Computed values

When TlYB$_{2}$O$_{6}$ [R$\bar{3}$] is calculated with r²SCAN, the electron effective mass is 0.87 m_e.
We ran HSE12+SOC on LaRuCoAs2 [I-4m2] and found that its density of states within about 0.2 eV of the Fermi energy is 0.227 states/eV per atom.
We ran r²SCAN on monoclinic ZnNbO3F [C2/m] and found that its pressure coefficient of the band gap dE_g/dP is -9.0 meV/GPa, its calculated slope of E$_{g}$ versus the natural logarithm of volume is 1.21 eV, its calculated dE_g^dir/d ln V is 1.26 eV and its B is 134 GPa.
When barium pyroborate (Ba$_{2}$B$_{2}$O$_{5}$) [P2$_{1}$/c] is calculated with r²SCAN, the mean Bader basin volume V$_{Bader}$ of Ba is 25.4 Å³, the mean Bader basin volume V$_{Bader}$ of B is 1.8 Å³ and the mean Bader basin volume V$_{Bader}$ of O is 17.7 Å³.
When AlGa$_{3}$Ca$_{3}$ [C2/m] is calculated with r²SCAN, the modulus of rigidity is 30.8 GPa, the Young's modulus (Y) is 75.8 GPa, the Poisson's coefficient ν is 0.23, the density is 3.49 g cm⁻³, the B is 47.0 GPa and the elastic anisotropy (universal index) is 0.44.
We ran GGA-PBEsol on Mg$_{4}$AsPN$_{6}$ [Cm] and found that its static k value is 9.4.
We ran rVV10 on C$_{6}$H$_{2}$F$_{2}$N$_{2}$O [P2$_{1}$2$_{1}$2$_{1}$] and found that its min. optical phonon freq. at Γ (imag. as negative) is 19.50 1/cm.
When HfNiCuIn [P-3m1] is calculated with r²SCAN, the modulus of rigidity is 63.3 GPa, the Young's modulus (Y) is 165 GPa, the Poisson's coefficient ν is 0.31, the density is 10.7 g cm⁻³, the B is 142 GPa and the elastic anisotropy (universal index) is 0.29.
We ran r2SCAN with HSE06 band edges on Zr on Y's site in YB3O6 [Ibam] and found that its unpaired electron count at charge +1 is 0.00 and its unpaired electron count at charge 0 is 1.
When Nb$_{7}$Ti [I4/mmm] is calculated with r²SCAN (remark: metallic, and in good metals electrons carry most of the heat), the K/G is 8.51, the longitudinal wave speed c$_{L}$ is 4.85 km/s, the v$_{t}$ is 1.55 km/s, the mean sound speed is 1.76 km/s, the Debye temperature θ$_{D}$ is 200 K and the minimum lattice contribution to the thermal conductivity is 0.65 W m⁻¹ K⁻¹.
When SnGa$_{2}$Ni$_{2}$ [P$\bar{3}$m1] is calculated with GGA-PBEsol, the intrinsic resistivity at 300 K is 13.3 μΩ·cm.
When P63mc CdSe(10-10) on P42/n Ag4SiO4(101) is calculated with r2SCAN+rVV10, the work of separation W$_{sep}$ is 0.994 J/m^2, the minimum atom–atom distance between film and substrate is 2.22 Å and the interfacial dipole is 0.137 eV.
When CuTi$_{2}$ [I4/mmm] is calculated with r²SCAN, the magnitude of e²qQ/h at the Cu site is 21.2 MHz and the highest Cu NQR frequency is 10.6 MHz.
When Mn$_{2}$CuBa$_{2}$F$_{14}$ [C2/c] is calculated with r2SCAN+U, the local magnetic moment on Cu is -0.75 μB and the local magnetic moment on Mn is 2.46 μB.
We ran GGA-PBEsol on MoZnO$_{3}$ [R3c] and found that its incompressibility is 208 GPa.
We ran GGA-PBEsol on In$_{2}$TaTi$_{3}$ [P4/mmm] (at p = 2.5 GPa) and found that its min. optical phonon freq. at Γ (imag. as negative) is 98.74 1/cm.